Computed values

Formula & Space group & Theory & RPA exfoliation energy [meV/Å²] \\
\hline
HgV$_{2}$O$_{6}$ & No. 2 & the RPA on parting layers (on PBEsol's orbitals, with r2SCAN+rVV10's spacing and relaxation) & 30.3 \\